First-principles data

compound & space group & theory & result \\
\hline
molybdenum triselenide & P6_322, No. 182 & PET-OMAD-S (machine-learned potential) & unit cell volume 173.3 Å³; number of atoms in the cell 8 \\
BeZn3Te3S & R3m & PBEsol & volume of the unit cell (hexagonal axes) 578.4 Å³; number of formula units Z 3 \\
sodium bismuth sulfide & P4_12_12, No. 92 & r2SCAN & volume of the conventional unit cell (16 atoms) 386.6 Å³ \\
copper zinc indium selenide Cu2ZnIn2Se5 & Cm, No. 8 & MACE-MPA-0+D3(BJ) (machine-learned potential) & cell volume (Z = 2) 481.1 Å³ \\
zinc-blende Si0.5Ge0.5 & - & r2SCAN & conventional cell volume 170.5 Å³; number of atoms in the cell 8; volume per atom 21.32 Å³ \\
LaCdGe & P63mc & r2SCAN & conventional cell volume (Z = 2) 154.7 Å³ \\
Cd3ZnSTe3 & R3m, No. 160 & TM & cell volume V (hexagonal axes) 726.8 Å³; number of formula units Z 3 \\
Cs3KSO4Te & Pmc2_1, No. 26 & HSE06 & volume of the conventional unit cell 577.6 Å³; number of atoms in the cell 20 \\
magnesium nitride & R-3c, No. 167 & optB88-vdW & cell volume (hexagonal axes, 30 atoms) 375.1 Å³; volume per atom 12.50 Å³ \\
Ni-Cu-Sn compound Ni2CuSn & P6_3/mmc, No. 194 & HSE06 & cell volume 111.7 Å³; number of formula units Z 2; volume per atom 13.96 Å³ \\
ordered Ge0.1875Si0.8125 & P1, No. 1 & HSE06 & unit cell volume (32 atoms) 658.2 Å³; volume per atom 20.57 Å³ \\
actinium manganese vanadium oxide Ac2MnVO6 & R-3, No. 148 & r2SCAN+rVV10 & volume of the unit cell (hexagonal axes) 381.9 Å³; number of atoms in the cell 30 \\
Ba2ReO6H & Cm, No. 8 & r2SCAN & unit-cell volume (Z = 2) 291.8 Å³ \\
silica & Ima2, No. 46 & non-SCC DFTB (tight binding) & unit cell volume 402.5 Å³; number of formula units Z 8 \\
LiGaTeCl2 & Pmn21 & r2SCAN+rVV10 & unit-cell volume (10 atoms) 263.4 Å³ \\
tantalum osmium silicide Ta4OsSi3 & I4/mcm, No. 140 & r2SCAN & cell volume 487.0 Å³; number of atoms in the cell 32 \\